DFT-r2SCAN predicts that V4SiSb2 [I4/mcm] has a formation energy of -0.40 eV per atom.
r2SCAN+rVV10 predicts that KCaCuCl4 [P2_1/m, No. 11] has a formation energy of -2.02 eV per atom.
r2SCAN+rVV10 gives Ba4GaSb4 [P4_2/nmc, No. 137] a formation energy of -1.10 eV per atom.
r2SCAN+rVV10 predicts that NbO(SeO3)F [R3] has a formation energy of -2.05 eV per atom.
DFT-r2SCAN predicts that SrMg2InGa [I4mm, No. 107] has a formation energy of -0.38 eV per atom.
r2SCAN+SOC predicts that GePb3C3Sn [R3m, No. 160] has a formation energy of 1.09 eV per atom.
DFT-r2SCAN gives Hf2Rh3Zn [P-3m1, No. 164] a formation energy of -0.88 eV per atom.
DFT-r2SCAN predicts that SrThV2O8 [I-4m2, No. 119] has a formation energy of -3.24 eV per atom.
optB88-vdW gives Ag6InSb [I4/mmm, No. 139] (remark: doubtful: it includes the strain energy of another functional's geometry) a formation energy of 0.07 eV per atom.
r2SCAN+rVV10 gives KAl2GeAs [P63mc] a formation energy of -0.43 eV per atom.
DFT-PBEsol gives Pb4HgSeTe4 [I4/mmm, No. 139] a formation energy of -0.29 eV per atom.
DFT-r2SCAN predicts that Ca2Au3Zn4Ge [P-4m2, No. 115] has a formation energy of -0.48 eV per atom.
r2SCAN+U gives PdMoO4 [Cmmm, No. 65] a formation energy of -1.35 eV per atom.
r2SCAN+rVV10 predicts that GaSnTaS5 [P-3] has a formation energy of -0.82 eV per atom.
vdW-DF-cx gives HfMoCo2Si4 [Pmmm, No. 47] (remark: doubtful: it includes the strain energy of another functional's geometry) a formation energy of -0.35 eV per atom.
MACE-MPA-0 (machine-learned potential) gives NbSn2S4Se2 [P3m1, No. 156] (remark: doubtful: it includes the strain energy of another functional's geometry) a formation energy of -0.34 eV per atom.
DFT-r2SCAN gives EuCl2F [C2/c] a formation energy of -2.83 eV per atom.
DFT-r2SCAN gives Bi24Sb2O41 [P222, No. 16] a formation energy of -1.29 eV per atom.
MS-PBEl predicts that LuCo [Pm-3m, No. 221] has a formation energy of -0.29 eV per atom.
DFT-r2SCAN predicts that Ba3ScInN4 [C2/c, No. 15] has a formation energy of -0.84 eV per atom.
OFR2 predicts that HfTe [P-6m2, No. 187] has a formation energy of -0.76 eV per atom.
r2SCAN+rVV10 predicts that NaSn6Ge24MoTe32 [R3m, No. 160] has a formation energy of -0.09 eV per atom.
r2SCAN+rVV10 gives PtTeIBr [P21/m] a formation energy of -0.35 eV per atom.
DFT-r2SCAN gives a randomly substituted solid solution of Ge0.367Sn0.633 [Fd-3m, No. 227] a formation energy of 0.05 eV per atom.